When the Ni_{Pd} defect in MgPtPd₂ in P4/mmm (1 in 16) is calculated with DFT-r2SCAN, the substitution energy is 0.40 eV. When LN (LiNbO₃) in P4mm is calculated with DFT-r2SCAN, the mean Bader charge (Li) is 0.92 e, the mean Bader charge (Nb) is 2.86 e and the mean Bader charge (O) is -1.26 e. We ran HSE12s on GeBi4Se7 in P-3m1 and found that its calculated band gap is 0.82 eV. We ran DFT-r2SCAN on TaMnCoAl in F-43m and found that its rms displacement along one axis at 298 K (Ta) is 0.049 Å, its rms displacement along one axis at 298 K (Mn) is 0.052 Å, its rms displacement along one axis at 298 K (Co) is 0.055 Å and its rms displacement along one axis at 298 K (Al) is 0.061 Å. When HgZnS2 in Pnma is calculated with r2SCAN+rVV10, the calculated least direct gap is 1.18 eV and the calculated band gap with spin-orbit coupling is 1.18 eV. When Se on Ga's site in chalcopyrite CuGaSe2 in I-42d is calculated with DFT-HSE06, the zero phonon line (electron capture at charge 0) is 0.74 eV, the relaxation energy (electron capture at charge 0) is 0.30 eV, the mean phonon energy (electron capture at charge 0) is 23 meV, the lower bound on the Huang Rhys factor (electron capture at charge 0) is 13.1, the classical barrier to nonradiative capture (electron capture at charge 0) is 0.17 eV and the emission peak if radiative (electron capture at charge 0) is 0.45 eV. When Bi2W2O9 in Pbcn is calculated with DFT-r2SCAN, the percent change of axes for 1 percent of volume (a) is 0.28, the percent change of axes for 1 percent of volume (b) is 0.29 and the percent change of axes for 1 percent of volume (c) is 0.43. We ran DFT-r2SCAN on NaMoTl₂F₆ in Fm-3m and found that its lowest optical phonon at the zone centre (negative if imaginary) is 25.95 cm⁻¹. We ran DFT-HSE06 on a random alloy of Ga0.5Sc0.5TaO4 in P2/c and found that its calculated band gap with spin-orbit coupling is 5.29 eV, its calculated least direct gap is 5.55 eV and its calculated gap bowing is 1.08 eV. We ran DFT-r2SCAN on beta-NbPt₃ (at 15 GPa) and found that its density of states within about 0.4 eV of the Fermi level is 0.454 states/eV per atom. When BaY2PtO5 in P4/mbm (at 300 K) is calculated with DFT-r2SCAN, the lattice thermal conductivity is 3.2 W/(m K), the isotopically pure lattice thermal conductivity is 3.2 W/(m K), the lattice thermal conductivity in 100 nm grains is 2.7 W/(m K), the lattice thermal diffusivity is 1.3 mm²/s, the isochoric heat capacity is 2.46 MJ/(m³ K) and the heat capacity weighted anharmonic linewidth percent of frequency is 3.4. We ran r2SCAN+rVV10 shifted to the HSE06 gap on SrCd₃Cl₈ in R-3m and found that its onset of direct absorption at 1 per μm is 5.00 eV, its calculated onset above band gap is 0.18 eV, its onset of direct absorption at 10 per μm is 5.85 eV, its direct absorption at 589 nm is 0.00 per μm and its efficiency of an ideal solar cell 0.5 μm thick by direct absorption is 0.0 %. When Nb₂WMo₄ in Fmm2 is calculated with DFT (LDA), the density of states within about 0.2 eV of the Fermi level is 0.560 states/eV per atom. When Al₃TaO₇ in P-1 is calculated with DFT-r2SCAN, the density is 5.89 g/cm³, the energy above competing phases is 65 meV/atom and the cohesive energy is 6.69 eV/atom. When NaPdPS4 in I4/mcm is calculated with DFT-r2SCAN, the gap slope with pressure is -82.8 meV/GPa, the calculated gap slope with log volume is 1.50 eV, the calculated least direct gap slope with log volume is 0.56 eV and the hydrostatic bulk modulus is 18.1 GPa. We ran SevenNet-l3i5 (machine-learned potential) on NiPt in R-3m and found that its lowest optical phonon at the zone centre (negative if imaginary) is 31.07 cm⁻¹. When Rh₄Zn₃Sn in Im-3m (spin-orbit: if heavy) is calculated with the Boltzmann equation for a metal (r2SCAN, scaled by Ziman's formula, with PBEsol's spin-orbit correction), the phonon-limited resistivity at 77 K by Ziman's formula in r2SCAN, with any correction for spin-orbit coupling is 0.83 μΩ cm. When Zr₂TiO₆ in P4₂/mnm (at 300 K) is calculated with DFT-r2SCAN, the lattice thermal conductivity is 4.6 W/(m K), the isotopically pure lattice thermal conductivity is 4.7 W/(m K), the lattice thermal conductivity in 100 nm grains is 3.9 W/(m K), the lattice thermal diffusivity is 1.7 mm²/s, the isochoric heat capacity is 2.66 MJ/(m³ K) and the heat capacity weighted anharmonic linewidth percent of frequency is 5.1. When KV3F9 in Amm2 is calculated with DFT-HSE06, the calculated gap of one spin is 8.51 eV. When Y₃Pt₂Au in P4/mmm is calculated with DFT-r2SCAN, the bulk modulus is 111 GPa. When ordered Ga₀.₄Al₀.₆As in R3m is calculated with GFN1-xTB (tight binding), the shear modulus (Hill average) is 29.01 GPa, the Young's modulus (Hill average) is 75.36 GPa, the elastic constant C11 is 107.8 GPa, the elastic constant C12 is 43.55 GPa, the elastic constant C13 is 36.78 GPa and the elastic constant C33 is 112.5 GPa. When TiTaGaC in P-3m1 (on the lattice of HfTaGaC) is calculated with DFT-r2SCAN, the mean distance to the nearest neighbour is 2.366 Å and the mean distance from the Ti site to its 3 nearest neighbours is 2.165 Å. We ran DFT-r2SCAN on VMo₂NiP₄ in P-3m1 and found that its formation energy is -0.72 eV/atom. When 1T-tin(IV) selenide in P-3m1 (+1.5% shear strain between [11-20] and [1-100]) is calculated with HSE06+D3 (remark: without LO-TO splitting), the highest zone-center phonon is 259 cm-1. When the (101) surface plane of Sr₂MgPt₄Sn₃ in P-4m2 (top layer MgPt, then PtSn) is calculated with DFT-r2SCAN, the work function is 4.09 eV. We ran r2SCAN with spin–orbit coupling on free holes in HfZrTiNi₃PdAs₄ in Pm (remark: The undoped crystal's own electrons and holes change the coefficient by 10 μV/K or more up to 10²⁰ per cm³ at 300 K, up to 10²¹ at 600 K and up to 10²¹ at 900 K, and the second set's often at heavier doping and lower temperature too. Those values, of which some even have their sign reversed, hang on the overlap, and on giving electrons and holes the same relaxation time. r2SCAN can close a real gap. HSE06 gives these bands no gap) and found that its highest power factor over relaxation time (300 K) is 3.9 ×10¹⁰ W/(m K² s), its highest power factor over relaxation time (600 K) is 3.7 ×10¹⁰ W/(m K² s) and its highest power factor over relaxation time (900 K) is 1.5 ×10¹⁰ W/(m K² s). We ran DFT-r2SCAN on ordered LiTa₀.₇₅Nb₀.₂₅O₃ in R3 and found that its largest longitudinal e is 4.28 C/m², its largest longitudinal d is 23.4 pC/N, its largest shear d is 46.6 pC/N, its size of hydrostatic d is 4.4 pC/N, its largest longitudinal g is 49.2 mV m/N and its largest thickness coupling k2 is 18.5 %. When the (11-1) surface plane of tavorite vanadium fluorophosphate (top layer half a plane of O, then P, half a plane of O and 2 O, from the bulk band edges) is calculated with DFT-HSE06, the surface electron affinity is 8.26 eV. We ran DFT-r2SCAN on Hf₂In in P6₃/mmc and found that its states at the Fermi level is 1.02 per eV per atom. When hafnium pentatelluride (HfTe₅) in Cmcm is calculated with r2SCAN with spin–orbit coupling (remark: The undoped crystal's own electrons and holes change the coefficient by 10 μV/K or more up to 10¹⁹ per cm³ at 300 K, up to 10²⁰ at 600 K and up to 10²⁰ at 900 K, and the second set's often at heavier doping and lower temperature too. Those values, of which some even have their sign reversed, hang on the gap, and on giving electrons and holes the same relaxation time. r2SCAN can close a real gap. HSE06 gives these bands a gap of 0.06 eV), the undoped Seebeck coefficient with scattering by density of states (300 K) is 30 μV/K, the undoped Seebeck coefficient with scattering by density of states (600 K) is 56 μV/K and the undoped Seebeck coefficient with scattering by density of states (900 K) is 56 μV/K. We ran DFT-r2SCAN on Ca₃HfZr₂N₆ in C2/m (at 300 K) and found that its frequency below which heat is carried (50%) is 93 cm-1 and its frequency below which heat is carried (90%) is 311 cm-1. We ran DFT-r2SCAN on TlSrVO4 in P212121 (at 300 K) and found that its lattice thermal conductivity (a) is 0.91 W/(m K), its lattice thermal conductivity (b) is 0.94 W/(m K) and its lattice thermal conductivity (c) is 0.82 W/(m K).